Q: What does r2SCAN+rVV10 give for Gd2GeAt2 (space group P-3m1)?
A: The electric field gradient asymmetry η at the astatine nucleus is 0.00.

Q: What does DFT (r2SCAN) give for EuPtSi (space group P213)?
A: The electric field gradient asymmetry η at the europium nucleus is 0.00, the V_zz(Si) is 3.59 ×10²¹ V/m² and the electric field gradient asymmetry η at the silicon nucleus is 0.00.

Task: estimate the DFT (r2SCAN) result for HfTa2Ir9 (space group P4/mmm).
Answer: electric field gradient asymmetry η at the hafnium nucleus 0.00, V_zz(Ta) -0.85 ×10²¹ V/m² and electric field gradient asymmetry η at the tantalum nucleus 0.00

Q: What does DFT (r2SCAN) give for rhombohedral InPd3Na2 (space group R-3m, #166)?
A: The electric field gradient asymmetry η at the indium nucleus is 0.00, the magnitude of the In quadrupole coupling constant is 386 MHz and the highest zero-field quadrupole resonance frequency of the In nuclei is 64.4 MHz.

Q: What does DFT (r2SCAN) give for tetragonal IrMgLaSi2 (space group I-4m2, #119)?
A: The electric field gradient asymmetry η at the lanthanum nucleus is 0.00, the V_zz(Mg) is 0.31 ×10²¹ V/m² and the electric field gradient asymmetry η at the magnesium nucleus is 0.00.